{"compound": "monoclinic PdSe3SnTe", "space_group": "P21, no. 4", "method": "PBEsol", "unit cell volume [Å³]": 299.1, "number of atoms in the cell": 12}
{"compound": "tetragonal Ni4Si6Sr", "space_group": "I-42m, no. 121", "method": "r²SCAN", "unit cell volume [Å³]": 319.0, "number of formula units Z": 2, "volume per atom [Å³]": 14.50}
{"compound": "MgZn3Hg2O6", "space_group": "Pm", "method": "r²SCAN", "unit cell volume (12 atoms) [Å³]": 143.6, "volume per atom [Å³]": 11.96}
{"compound": "monoclinic B3InN4", "space_group": "Pm, no. 6", "method": "LDA", "unit cell volume [Å³]": 67.86, "number of formula units Z": 1, "volume per atom [Å³]": 8.482}
{"compound": "tetragonal MgPd2Zn", "space_group": "P4/mmm, no. 123", "method": "PBEsol", "unit cell volume (4 atoms) [Å³]": 58.36, "volume per atom [Å³]": 14.59}
{"compound": "monoclinic AlO8ReW", "space_group": "Cm, no. 8", "method": "r²SCAN", "unit cell volume (22 atoms) [Å³]": 310.6, "volume per atom [Å³]": 14.12}
{"compound": "tetragonal PbSSeSn", "space_group": "P4/mmm, no. 123", "method": "r²SCAN", "unit cell volume [Å³]": 108.2, "number of atoms in the cell": 4, "volume per atom [Å³]": 27.05}
{"compound": "SnGe", "space_group": "P63mc", "method": "PBEsol", "unit cell volume (4 atoms) [Å³]": 114.0, "volume per atom [Å³]": 28.50}
{"compound": "rhombohedral Mg3RuSn", "space_group": "R-3m, no. 166", "method": "r²SCAN+rVV10", "unit cell volume (hexagonal axes, 15 atoms) [Å³]": 347.2, "volume per atom [Å³]": 23.15}
{"compound": "monoclinic CoNi2Rh", "space_group": "C2/m, no. 12", "method": "PBEsol", "unit cell volume (8 atoms) [Å³]": 90.89, "volume per atom [Å³]": 11.36}
{"compound": "tetragonal K2Na2SeTe", "space_group": "P4mm, no. 99", "method": "SCAN", "unit cell volume [Å³]": 188.5, "number of formula units Z": 1, "volume per atom [Å³]": 31.41}
{"compound": "monoclinic indium disilicate", "space_group": "P21/m, no. 11", "method": "r²SCAN", "unit cell volume [Å³]": 259.5, "number of atoms in the cell": 22, "volume per atom [Å³]": 11.80}
{"compound": "monoclinic AlAsPY", "space_group": "Cc, no. 9", "method": "PET-OMat-S (machine-learned potential)", "unit cell volume [Å³]": 359.6, "number of formula units Z": 4}
{"compound": "cubic Ga3N4Y", "space_group": "P-43m, no. 215", "method": "PBEsol", "unit cell volume [Å³]": 102.9, "number of atoms in the cell": 8, "volume per atom [Å³]": 12.86}
{"compound": "monoclinic Al3InO6", "space_group": "Cm, no. 8", "method": "PBE", "unit cell volume [Å³]": 214.0, "number of formula units Z": 2}
{"compound": "tetragonal Al4FeNi2", "space_group": "I4/mmm, no. 139", "method": "r²SCAN-L", "unit cell volume [Å³]": 184.9, "number of formula units Z": 2}
{"compound": "monoclinic AgCr4O14Tl3", "space_group": "C2/c, no. 15", "method": "r²SCAN", "unit cell volume [Å³]": 1387, "number of atoms in the cell": 88, "volume per atom [Å³]": 15.76}
{"compound": "monoclinic GeO4Si", "space_group": "Pc, no. 7", "method": "PBE+D3", "unit cell volume (12 atoms) [Å³]": 173.8}
{"compound": "wolframite-type manganese molybdate", "method": "r²SCAN", "remark": "not the ground state", "unit cell volume [Å³]": 135.1, "number of formula units Z": 2}
{"compound": "As2Te2Se", "space_group": "Immm", "method": "HISS", "unit cell volume (Z = 2) [Å³]": 258.5}
{"compound": "In5P2As3", "space_group": "C2", "method": "HSE06", "unit cell volume (20 atoms) [Å³]": 546.4}
{"compound": "tetragonal CaMg2Pt2", "space_group": "P4/mmm, no. 123", "method": "r²SCAN", "unit cell volume [Å³]": 102.4, "number of formula units Z": 1, "volume per atom [Å³]": 20.48}
{"compound": "tetragonal CO4Zr", "space_group": "I41/amd, no. 141", "method": "PET-OMAD-S (machine-learned potential)", "unit cell volume [Å³]": 223.1, "number of formula units Z": 4, "volume per atom [Å³]": 9.297}
{"compound": "rhombohedral Nb6Pt7", "space_group": "R-3m, no. 166", "method": "PBEsol", "unit cell volume (hexagonal axes, 39 atoms) [Å³]": 638.0}
{"compound": "B1 hafnium nitride", "method": "PBEsol", "unit cell volume (8 atoms) [Å³]": 91.23}
{"compound": "tetragonal AlCaIrTi", "space_group": "P4/nmm, no. 129", "method": "r²SCAN", "unit cell volume [Å³]": 138.7, "number of atoms in the cell": 8}
{"compound": "hexagonal GaNi2", "space_group": "P63/mmc, no. 194", "method": "PBE", "unit cell volume [Å³]": 71.56, "number of formula units Z": 2, "volume per atom [Å³]": 11.93}
{"compound": "Mg4Pd2Zn", "space_group": "P4/mmm", "method": "r²SCAN", "unit cell volume [Å³]": 126.8, "number of formula units Z": 1}
{"compound": "monoclinic aluminium sulfide", "space_group": "Cc, no. 9", "method": "WC", "unit cell volume [Å³]": 424.1, "number of formula units Z": 4}
{"compound": "SrB4O7", "space_group": "Fmm2", "method": "r²SCAN", "unit cell volume [Å³]": 397.9, "number of atoms in the cell": 48}
{"compound": "tetragonal Cl6GdK2Na", "space_group": "I4/m, no. 87", "method": "r²SCAN+rVV10", "unit cell volume (20 atoms) [Å³]": 564.8, "volume per atom [Å³]": 28.24}
{"compound": "triclinic CoHg2MoO6", "space_group": "P-1, no. 2", "method": "r²SCAN+U", "unit cell volume (20 atoms) [Å³]": 313.8}